Q: What does r2SCAN + SOC give for ZrMnPt₆ in P4/mmm?
A: The magnetic anisotropy constant is -1.68 MJ/m³, the magnetic anisotropy energy is -1.3 meV per magnetic atom and the spin magnetisation is 0.45 T.

Q: What does r2SCAN + SOC give for TiFePt₃ in C2/c?
A: The magnetic anisotropy constant is 0.50 MJ/m³, the magnetic anisotropy energy is 0.23 meV per magnetic atom, the magnetic anisotropy field is 2.4 T, the magnetic hardness parameter is 1.51, the bound on the energy product is 55 kJ/m³ and the spin magnetisation is 0.53 T.

Q: What does r2SCAN + SOC give for LaFe₂GeN in Cmcm?
A: The magnetic anisotropy constant is 1.59 MJ/m³ and the magnetic anisotropy energy is 0.38 meV per magnetic atom.

Q: What does r2SCAN + SOC give for Cs₄MnAs₂S₈ in P1̄?
A: The magnetic anisotropy constant is 0.0068 MJ/m³ and the magnetic anisotropy energy is 0.020 meV per magnetic atom.

Task: estimate the r2SCAN + SOC result for Sc2CoPdC in P4/mmm.
Answer: magnetic anisotropy constant 0.10 MJ/m³

Q: What does r2SCAN + SOC give for LiAlCr₄S₈ in F4̄3m?
A: The magnetic anisotropy constant is -0.050 MJ/m³ and the magnetic anisotropy energy is -0.019 meV per magnetic atom.

Q: What does r2SCAN + SOC give for Fe₂Pd₃Pt₂ in C2/m?
A: The magnetic anisotropy constant is 1.21 MJ/m³, the magnetic anisotropy energy is 0.38 meV per magnetic atom, the magnetic anisotropy field is 3.2 T, the magnetic hardness parameter is 1.28, the bound on the energy product is 185 kJ/m³ and the spin magnetisation is 0.96 T.

Task: estimate the r2SCAN + SOC result for V₂CSb in P6₃/mmc.
Answer: magnetic anisotropy constant 0.31 MJ/m³ and magnetic anisotropy energy 0.053 meV per magnetic atom

Task: estimate the r2SCAN + SOC result for Mn₃SnN antiperovskite.
Answer: magnetic anisotropy constant -0.96 MJ/m³ and magnetic anisotropy energy -0.14 meV per magnetic atom

Q: What does r2SCAN + SOC give for Sc₂CrRu₃ in P6₃/mmc?
A: The magnetic anisotropy constant is 0.96 MJ/m³ and the magnetic anisotropy energy is 0.58 meV per magnetic atom.

Q: What does r2SCAN + SOC give for La₂Co₂SnSi in P4mm?
A: The magnetic anisotropy constant is 0.36 MJ/m³, the magnetic anisotropy energy is 0.15 meV per magnetic atom, the magnetic anisotropy field is 3.6 T, the magnetic hardness parameter is 2.68, the bound on the energy product is 12 kJ/m³ and the spin magnetisation is 0.25 T.

Task: estimate the r2SCAN + SOC result for Ni₃Pt₄Zn in I4/mmm.
Answer: magnetic anisotropy constant -6.74 MJ/m³, magnetic anisotropy energy -1.5 meV per magnetic atom and spin magnetisation 0.41 T

Task: estimate the r2SCAN + SOC result for KVCl₂F in P4/mmm.
Answer: magnetic anisotropy constant -0.017 MJ/m³ and magnetic anisotropy energy -0.011 meV per magnetic atom

Task: estimate the r2SCAN + SOC result for Y₂Co₁₇H₃ in R3̄m.
Answer: magnetic anisotropy constant 0.53 MJ/m³, magnetic anisotropy energy 0.047 meV per magnetic atom, magnetic anisotropy field 1.0 T, magnetic hardness parameter 0.62, bound on the energy product 347 kJ/m³ and spin magnetisation 1.32 T

Q: What does r2SCAN + SOC give for MnNiPd14 in P4/mmm?
A: The magnetic anisotropy constant is -0.52 MJ/m³, the magnetic anisotropy energy is -0.38 meV per magnetic atom and the spin magnetisation is 0.49 T.

Q: What does r2SCAN + SOC give for CoV2S4 in C2/m?
A: The magnetic anisotropy constant is 0.47 MJ/m³, the magnetic anisotropy energy is 0.11 meV per magnetic atom and the spin magnetisation is 0.10 T.

Task: estimate the r2SCAN + SOC result for FePd₉Te₂ in P4/mmm.
Answer: magnetic anisotropy constant -0.29 MJ/m³ and magnetic anisotropy energy -0.34 meV per magnetic atom

Q: What does r2SCAN + SOC give for V₂MoRh in P4/mmm?
A: The magnetic anisotropy constant is -0.33 MJ/m³, the magnetic anisotropy energy is -0.038 meV per magnetic atom and the spin magnetisation is 0.21 T.

Task: estimate the r2SCAN + SOC result for Cs₃HgMn₂Cl₉ in R3̄m.
Answer: magnetic anisotropy constant 0.017 MJ/m³ and magnetic anisotropy energy 0.022 meV per magnetic atom

Task: estimate the r2SCAN + SOC result for Rb₃MnH₆ in Fm3̄m.
Answer: magnetic anisotropy constant 0.43 MJ/m³, magnetic anisotropy energy 0.44 meV per magnetic atom and spin magnetisation 0.14 T

Task: estimate the r2SCAN + SOC result for CrRh₂Ir₅ in I4/mmm.
Answer: magnetic anisotropy constant -4.82 MJ/m³, magnetic anisotropy energy -3.3 meV per magnetic atom and spin magnetisation 0.08 T

Q: What does r2SCAN + SOC give for SrFeC in P4/nmm?
A: The magnetic anisotropy constant is 0.12 MJ/m³ and the magnetic anisotropy energy is 0.040 meV per magnetic atom.

Q: What does r2SCAN + SOC give for NiPt6Cu in P4/mmm?
A: The magnetic anisotropy constant is -0.20 MJ/m³ and the magnetic anisotropy energy is -0.14 meV per magnetic atom.

Task: estimate the r2SCAN + SOC result for CsFeMo₂O₈ in P3̄.
Answer: magnetic anisotropy constant -0.17 MJ/m³ and magnetic anisotropy energy -0.23 meV per magnetic atom